{"formula": "D019 TiCo3", "sg": "#194", "xc": "r²SCAN", "formation energy relative to the convex hull [meV per atom]": 97, "cohesive energy per atom [eV atom⁻¹]": 4.82, "DOS at EF [per eV per atom]": 1.06, "band value of the electronic specific heat coefficient [mJ/(mol K²)]": 10.00, "density [g/cm3]": 8.01}
{"formula": "AuSn3Sb2", "sg": "#71", "xc": "r²SCAN+rVV10", "formation energy relative to the convex hull [meV per atom]": 129, "cohesive energy per atom [eV atom⁻¹]": 3.24, "DOS at EF [per eV per atom]": 0.46, "band value of the electronic specific heat coefficient [mJ/(mol K²)]": 6.54, "density [g/cm3]": 8.59, "formation energy E_f calculated with spin–orbit coupling (SOC) [eV atom⁻¹]": 0.069}
{"formula": "HfZr3Ru4Co16", "sg": "P-43m", "xc": "PBEsol+DMFT", "γel [mJ/(mol K²)]": 326.4}
{"formula": "NaZnHSe", "sg": "#166", "xc": "r²SCAN", "phonon contribution to the entropy (T = 50 K) [J/(mol K)]": 15.2, "phonon contribution to the entropy (T = 100 K) [J/(mol K)]": 44.8, "phonon contribution to the entropy (T = 200 K) [J/(mol K)]": 88.8, "phonon contribution to the entropy (T = 298 K) [J/(mol K)]": 119.2, "phonon contribution to the entropy (T = 600 K) [J/(mol K)]": 179.2, "phonon contribution to the entropy (T = 1000 K) [J/(mol K)]": 226.8}
{"formula": "Ca2NiPd3", "sg": "R-3m", "xc": "r²SCAN", "formation energy relative to the convex hull [meV per atom]": 5, "cohesive energy per atom [eV atom⁻¹]": 4.10, "DOS at EF [per eV per atom]": 0.61, "band value of the electronic specific heat coefficient [mJ/(mol K²)]": 8.64, "density [g/cm3]": 7.11}
{"formula": "TaRh", "sg": "P4/mmm", "xc": "PBEsol+DMFT", "γel [mJ/(mol K²)]": 3.600}
{"formula": "V4PtGa3", "sg": "P-4m2", "case": "double counting: fixed, bands: pbesol, kelvin: 600", "xc": "PBEsol+DMFT at 600 K with a fixed double counting", "magnetic-ion character at the poorer band edge in DMFT, set to 0 if gapless or if a wide band determines the gap [%]": 0.00, "electronic heat capacity coefficient by DMFT [mJ/(mol K²)]": 26.4}
{"formula": "Ti5TaSiC3", "sg": "#156", "xc": "PBEsol+DMFT", "γel [mJ/(mol K²)]": 20.63}
{"formula": "Mo2WGa3O12", "sg": "#12", "xc": "PBEsol+DMFT", "γel [mJ/(mol K²)]": 29.93}
{"formula": "Ti3Au4Al2", "sg": "#164", "xc": "r²SCAN", "formation energy relative to the convex hull [meV per atom]": 85, "cohesive energy per atom [eV atom⁻¹]": 4.33, "DOS at EF [per eV per atom]": 0.43, "band value of the electronic specific heat coefficient [mJ/(mol K²)]": 9.18, "density [g/cm3]": 10.95, "formation energy E_f calculated with spin–orbit coupling (SOC) [eV atom⁻¹]": -0.477}
{"formula": "Tl3Np2VSe6", "sg": "#12", "xc": "r²SCAN+rVV10", "formation energy relative to the convex hull [meV per atom]": 33, "cohesive energy per atom [eV atom⁻¹]": 4.32, "DOS at EF [per eV per atom]": 0.18, "band value of the electronic specific heat coefficient [mJ/(mol K²)]": 5.2, "density [g/cm3]": 8.06, "formation energy E_f calculated with spin–orbit coupling (SOC) [eV atom⁻¹]": -1.089}
{"formula": "L12 trinickel silicide (Ni3Si)", "xc": "PBEsol+DMFT", "γel [mJ/(mol K²)]": 7.128}